Computed values

Q: What does r2SCAN give for Sr₂ScAu₄Ga₃ in P-4m2, no. 115?
A: The 400–700 nm absorption cross section per volume of a sphere in water in the small-particle limit is 22 μm²/μm³ and the 700–1350 nm absorption cross section per volume of a sphere in water in the small-particle limit is 5.5 μm²/μm³.

Q: What does r2SCAN give for CaLaPt in Pnma, no. 62?
A: The density is 7.37 g/cm3, the E_hull (compound itself excluded from the hull) is 33 meV/atom, the cohesive energy per atom is 4.75 eV/atom and the density of states at the Fermi level is 0.78 per eV per atom.